First-principles data

tetragonal Ta₂Nb in P4/nmm was studied in DFT-LDA, where its unit cell volume equals 102.9 Å³, its number of atoms in the cell equals 6 and its volume per atom equals 17.15 Å³. Within PET-OMAD-S (machine-learned potential), matlockite-type BaFCl in P4/nmm is found to have a unit cell volume (Z = 2) of 136.1 Å³ and a volume per atom of 22.69 Å³. Within DFT (r2SCAN), orthorhombic Ta₆NbAl in Pmm2 is found to have a volume of the unit cell of 142.8 Å³ and a number of atoms in the cell of 8. Within DFT (PBEsol), MnFeCo3Ni3 in P4mm is found to have a unit cell volume (8 atoms) of 84.14 Å³. trigonal Ta₆C in P-31m was studied in DFT (r2SCAN), where its volume of the unit cell (7 atoms) equals 117.0 Å³. orthorhombic OsBiSb in Pmn2₁ was studied in DFT (PBEsol), where its volume of the conventional unit cell (6 atoms) equals 135.0 Å³ and its volume per atom equals 22.51 Å³. tetragonal La₂MnSiO₆ in P4/mmm was studied in MACE-MPA-0 (machine-learned potential), where its cell volume equals 117.7 Å³, its number of atoms in the cell equals 10 and its volume per atom equals 11.77 Å³. Within r2SCAN+U, Mn2HfO6 in P-31m is found to have a volume of the unit cell (Z = 1) of 92.43 Å³. Zr3Te2S in R32 was studied in DFT-LDA, where its conventional cell volume (hexagonal axes, Z = 3) equals 381.2 Å³ and its volume per atom equals 21.18 Å³. Within DFT (r2SCAN), InAl2N2P in P3m1 is found to have a conventional cell volume (6 atoms) of 91.37 Å³. Within r2SCAN+rVV10, hexagonal HfS₂ in P6₃/mmc is found to have a unit-cell volume of 133.2 Å³ and a number of atoms in the cell of 6. orthorhombic Sr₄YAlO₆Cl₂ in Pmma was studied in r2SCAN+rVV10, where its cell volume V (Z = 2) equals 460.0 Å³.